compound; space group; case; theory; result
intermetallic VMnRh2; Fm-3m; double counting: fixed, kelvin: 600; PBEsol+DMFT at 600 K with a fixed double counting, paramagnetic; "paramagnetic DMFT band gap 0.0 eV; largest persistent on-site moment along one axis in the paramagnetic DMFT solution 3.9 μB; maximum DMFT instantaneous local moment √⟨m_z²⟩ 3.97 μB"
B2 O3 Sn2 Te2; P3; -; r2SCAN+rVV10; ΔEf -1.5 eV/atom
cesium rubidium potassium iodide Cs3RbKI5; R3m; -; r2SCAN+rVV10; ΔEf -1.7 eV/atom
NaVCl3; Pnma; -; r2SCAN+rVV10; E_compound − E_competing phases 28 meV per atom
copper chromium selenide CuCrSe2; P63mc; -; r2SCAN; "ρ 5.94 g/cm3; cohesive energy (E_coh) 3.69 eV/atom"
Ag2 Al1 B1 S4; Pc; -; r2SCAN; ΔEf -0.6 eV/atom
GdRuPH; P4/nmm; -; r2SCAN; volume 15 Å^3/atom
barium tantalum oxide BaTaO3; Pm-3m; -; PBEsol with the coupling to phonons; γ 3.19 mJ/(mol K²)